Calculated properties

We ran r2SCAN+U on RaCu2O3 (I4_1/amd) and found that its unit cell volume is 358.8 Å³, its number of formula units Z is 4 and its volume per atom is 14.95 Å³.
When Rb3Ce2UTe6 (C2/m) is calculated with r2SCAN+rVV10, the unit cell volume is 949.2 Å³ and the number of atoms in the cell is 24.
When PdCuNiSn (F-43m) is calculated with SCAN, the unit cell volume is 227.1 Å³ and the number of atoms in the cell is 16.
We ran DFT-PBEsol on InBAl2Sb2As2 (Pmm2) and found that its unit cell volume (Z = 1) is 194.3 Å³.
When LiBaBi (P6_3/mmc) is calculated with PET-MAD-S 1.6 (machine-learned potential), the unit cell volume is 202.8 Å³, the number of formula units Z is 2 and the volume per atom is 33.80 Å³.
When Mo3S4Te2 (P-3m1) is calculated with rev-vdW-DF2, the unit cell volume (9 atoms) is 180.2 Å³ and the volume per atom is 20.03 Å³.
We ran DFT (LDA) on ordered In0.5Al0.5P (R3m) and found that its unit cell volume (hexagonal axes, 24 atoms) is 537.0 Å³ and its volume per atom is 22.38 Å³.
When TaPd6Al (P4/mmm) is calculated with r2SCAN-L, the unit cell volume is 121.0 Å³, the number of formula units Z is 1 and the volume per atom is 15.13 Å³.
We ran DFT-PBEsol on Ir2Co3 (I4/mmm) and found that its unit cell volume (10 atoms) is 120.0 Å³ and its volume per atom is 12.00 Å³.
We ran vdW-DF2 on BaMg2Ag4 (I4/mmm) and found that its unit cell volume is 348.6 Å³, its number of formula units Z is 2 and its volume per atom is 24.90 Å³.
We ran DFT (r2SCAN) on VMnH4 (I41/amd) and found that its unit cell volume is 162.5 Å³ and its number of formula units Z is 4.
We ran DFT (r2SCAN) on FeGa2 (I4/mmm) and found that its unit cell volume is 373.9 Å³, its number of atoms in the cell is 24 and its volume per atom is 15.58 Å³.
When Al2MoO6 (P21/c) is calculated with DFT (r2SCAN), the unit cell volume is 746.6 Å³, the number of formula units Z is 8 and the volume per atom is 10.37 Å³.
We ran PET-MAD-S 1.6 (machine-learned potential) on ordered Mg0.5Zn0.5Cl2 (I4_1/amd) and found that its unit cell volume (24 atoms) is 493.4 Å³.
When Zr4Ta4AgAu3 (I4mm) is calculated with EAM (force field) (remark: doubtful: it relaxed to a cell whose proportions differ from the given one's by over 8%), the unit cell volume is 474.3 Å³, the number of formula units Z is 2 and the volume per atom is 19.76 Å³.
When anatase titanium dioxide (I4_1/amd) is calculated with DFT-PBE, the unit cell volume is 140.2 Å³ and the number of atoms in the cell is 12.
When Sr2CoAuP (P4/mmm) is calculated with r2SCAN-L, the unit cell volume (5 atoms) is 137.0 Å³.
When aluminum diboride (P6/mmm) is calculated with DFT (LDA), the unit cell volume is 24.72 Å³ and the number of atoms in the cell is 3.
When ordered Cd0.75Zn0.25S0.25Te0.75 (R3m) is calculated with DFT (r2SCAN), the unit cell volume (hexagonal axes, 24 atoms) is 742.7 Å³.
When NaBBr4 (Cmcm) is calculated with DFT (r2SCAN), the unit cell volume is 726.9 Å³ and the number of atoms in the cell is 24.
We ran optB88-vdW on Fe2BP3O12 (P63/m) and found that its unit cell volume (36 atoms) is 418.0 Å³.
We ran r2SCAN+rVV10 on PH4Cl (P4/nmm) and found that its unit cell volume is 136.3 Å³ and its number of atoms in the cell is 12.
When Cd3ZnS2Se2 (R-3m) is calculated with MACE-MPA-0 (machine-learned potential), the unit cell volume (hexagonal axes) is 507.5 Å³, the number of formula units Z is 3 and the volume per atom is 21.15 Å³.
We ran HSEsol on Zr2WGe6 (C222) and found that its unit cell volume is 294.9 Å³ and its number of formula units Z is 2.
When ordered Hf0.5Zr0.5O2 (I-4m2) is calculated with DFT-PBEsol, the unit cell volume is 168.7 Å³ and the number of atoms in the cell is 12.
When Cs2KNp3S8 (R3m) is calculated with r2SCAN+rVV10, the unit cell volume (hexagonal axes) is 1401 Å³ and the number of atoms in the cell is 42.
When Pt2Al3 (C2/m) is calculated with DFT-PBEsol, the unit cell volume (10 atoms) is 158.7 Å³.
When gallium arsenide (P6_3/mmc) is calculated with GFN1-xTB (tight binding), the unit cell volume (Z = 2) is 79.29 Å³.
When NaCoCl4 (P-1) is calculated with r2SCAN+U, the unit cell volume is 288.5 Å³, the number of atoms in the cell is 12 and the volume per atom is 24.04 Å³.
We ran DFT (r2SCAN) on BaLaCuSe3 (Cmcm) and found that its unit cell volume is 674.9 Å³ and its number of formula units Z is 4.
When K2Na2SeTe (P4mm) is calculated with PET-OMAD-S (machine-learned potential), the unit cell volume is 187.5 Å³ and the number of formula units Z is 1.
When ordered Hg0.8Zn0.2Se0.8Te0.2 (Imm2) is calculated with Stillinger-Weber (force field), the unit cell volume (20 atoms) is 562.1 Å³.